Simulation summary

* KSrAs (space group F-43m): DFT (LDA) formation energy -0.78 eV per atom
* Ba₂CaSnTe₄ (space group P2/m): DFT-HSE06 formation energy -1.51 eV per atom
* CdHg3Te4 (space group Pmm2): DFT-PBEsol formation energy -0.20 eV per atom
* ScVN₂ (space group P6₃/mmc): DFT-r2SCAN formation energy -1.70 eV per atom
* CdBrCl₂ (space group P-1): r²SCAN+rVV10 formation energy -1.02 eV per atom
* Hf₃Co₄Si₄ (space group Immm), non-spin-polarized: DFT-r2SCAN formation energy -0.73 eV per atom
* KCoO2 (space group P1): DFT-r2SCAN formation energy -1.37 eV per atom
* Al₄P₃As (space group R3m): PBEsol+D3(BJ) (remark: doubtful: it includes the strain energy of another functional's geometry) formation energy -0.47 eV per atom
* Pt₂IBr₃ (space group P1): WC (remark: doubtful: it includes the strain energy of another functional's geometry) formation energy -0.31 eV per atom
* CoGe13Si17P (space group Pm): DFT-r2SCAN formation energy 0.04 eV per atom
* Hf₄TaNbSe₆Te₆ (space group P1): r²SCAN+rVV10 formation energy -1.03 eV per atom
* Mn₂FeRh (space group I-4m2): DFT-r2SCAN formation energy -0.19 eV per atom